Computed values

Calculations on monoclinic Hf₂Se₈SnZr (P2/m, #10) with vdW-DF-C09 yield a unit-cell volume of 299.8 Å³, a number of formula units Z of 1 and a volume per atom of 24.98 Å³.
Calculations on cubic CCo₃In (Pm3̄m, #221) with DFT (PBEsol) yield a unit-cell volume of 53.99 Å³, a number of formula units Z of 1 and a volume per atom of 10.80 Å³.